AlFe2O4 (space group Imma)
functional: r²SCAN+U
volume of the unit cell (Z = 4): 286.4 Å³

C14H10N6S4Zn (space group P21212)
functional: r²SCAN+rVV10
volume of the unit cell (70 atoms): 876.4 Å³

Zr6MnCl15 (space group Im-3m)
functional: r²SCAN+rVV10
cell volume V (Z = 2): 1058 Å³

LiNbO3-type TiZnO3
functional: DFT (PBEsol)
volume of the conventional unit cell (hexagonal axes, 30 atoms): 306.7 Å³

Al6NbHf (space group Cmmm)
functional: DFT (PBEsol)
unit-cell volume (Z = 2): 260.4 Å³

Fe2Ba2OSe2F2 (space group I4/mmm)
functional: optB88-vdW
unit-cell volume: 342.0 Å³
number of atoms in the cell: 18

ordered Ba0.5Sr0.5TiO3 (space group Cm)
functional: DFT (PBEsol)
unit cell volume (20 atoms): 245.6 Å³

Ruddlesden-Popper Sr2ZrO4 (space group I4/mmm)
functional: rigid-ion Morse (force field)
cell volume: 221.7 Å³
number of formula units Z: 2

LaP2 (space group Fm-3m)
functional: DFT (PBEsol)
unit-cell volume (Z = 4): 301.7 Å³

Ba4Mo13O14N7 (space group R-3m)
functional: r2SCAN meta-GGA
cell volume V (hexagonal axes, 114 atoms): 1423 Å³
volume per atom: 12.48 Å³

C8H24Cl2AgN4O8 (space group P-1)
functional: rVV10
cell volume V: 420.7 Å³
number of atoms in the cell: 47

In3ScS6 (space group R-3)
functional: PET-MAD-S 1.6 (machine-learned potential)
unit cell volume (hexagonal axes): 1319 Å³
number of atoms in the cell: 60

CaBaTe2 (space group P4/mmm)
functional: vdW-DF3-opt1
cell volume V: 148.5 Å³
number of formula units Z: 1

NiRuSi2 (space group P21)
functional: DFT (PBEsol)
unit-cell volume (Z = 2): 95.56 Å³
volume per atom: 11.94 Å³

IrNi3Sb8 (space group P2/m)
functional: r2SCAN meta-GGA
volume of the unit cell (12 atoms): 259.0 Å³
volume per atom: 21.58 Å³

half-Heusler RhScTe
functional: optB86b-vdW
unit-cell volume: 246.8 Å³
number of formula units Z: 4
volume per atom: 20.56 Å³

In2PtMg (space group Fm-3m)
functional: r2SCAN meta-GGA
cell volume (Z = 4): 307.5 Å³

ordered Sc0.6In0.4N (space group R-3m)
functional: MACE-MPA-0+D3(BJ) (machine-learned potential)
unit cell volume (hexagonal axes, 30 atoms): 352.0 Å³

PbK6Se4 (space group P63mc)
functional: r²SCAN+rVV10
volume of the conventional unit cell: 769.1 Å³
number of formula units Z: 2

SnLi2P2 (space group P-3m1)
functional: r2SCAN meta-GGA
volume of the unit cell: 88.92 Å³
number of atoms in the cell: 5
volume per atom: 17.78 Å³

NiY2Si4O12 (space group C2/m)
functional: PBE+U
unit cell volume (Z = 2): 480.3 Å³

stishovite (SiO2)
functional: DFT (PBEsol)
volume of the unit cell: 47.19 Å³
number of atoms in the cell: 6

AuCu3Ir4Ba8 (space group R3m)
functional: DFT (PBEsol)
volume of the conventional unit cell (hexagonal axes): 1648 Å³
number of atoms in the cell: 48

Al2Ga2BP5 (space group R3m)
functional: GFN1-xTB (tight binding)
cell volume (hexagonal axes, 30 atoms): 599.8 Å³
volume per atom: 19.99 Å³

RbBaGdH6 (space group P-6)
functional: r2SCAN meta-GGA
unit cell volume (9 atoms): 141.8 Å³

wurtzite MgTe
functional: DFT (PBEsol)
cell volume V (4 atoms): 133.6 Å³

Mn2Y2O5 (space group C2/m)
functional: r²SCAN+U
unit cell volume (Z = 2): 264.4 Å³
volume per atom: 14.69 Å³

PtSrO3 (space group Cmcm)
functional: MACE-MPA-0 (machine-learned potential)
cell volume V (20 atoms): 256.9 Å³

inverse Heusler Fe2CoSi (space group F-43m)
functional: HSEsol
cell volume: 172.0 Å³
number of formula units Z: 4

ordered Ca4As0.5P2.5 (space group I-4)
functional: r2SCAN meta-GGA
volume of the unit cell: 669.5 Å³
number of atoms in the cell: 28

Cd6S5Se (space group Cm)
functional: r2SCAN meta-GGA
unit-cell volume (24 atoms): 624.3 Å³

Re3B (space group P6322)
functional: r2SCAN meta-GGA
unit cell volume (Z = 2): 102.9 Å³